rhombohedral NaPmSe2 (R-3m) by r²SCAN+rVV10 shifted to the HSE06 gap (remark: 4f levels left out) → theoretical absorption onset relative to the band gap 0.86 eV, direct absorption onset at α = 10 μm⁻¹ 3.41 eV, 589 nm absorption coefficient due to k-conserving transitions 0.00 per μm, ideal PCE at 0.5 μm absorber thickness (direct transitions only) 1.3 %